First-principles data

We ran DFT-r2SCAN on the Al$_5$LaNi$_2$(103) surface (Immm, no. 71) and found that its ΔE_H* (r2SCAN) is -0.59 eV, its ΔE_S* (r2SCAN) is -2.32 eV and its E$_{ads}$(H) − E$_{ads}$(S) (r2SCAN) is 1.74 eV.

We ran DFT-r2SCAN on the B2 CuPd(110) surface (Pm$\bar{3}$m, no. 221) (slab: large) and found that its ΔE_H* (r2SCAN) is -0.618 eV.

When the ScSe(10$\bar{1}$0) surface (P6$_3$/mmc, no. 194) is calculated with DFT-r2SCAN, the ΔE_H* (r2SCAN) is -1.07 eV, the ΔE_NH$_2$* (r2SCAN) is -2.10 eV and the E$_{ads}$(H) − E$_{ads}$(NH$_2$) (r²SCAN) is 1.03 eV.

We ran DFT-r2SCAN on TaWB (Cmcm) and found that its ΔE_H* (r2SCAN) is -1.096 eV.

When Cu$_9$Si$_4$Sr (I4/mcm, no. 140) is calculated with DFT-r2SCAN (remark: −0.52 eV on another face), the ΔE_H* (r2SCAN) is -0.26 eV.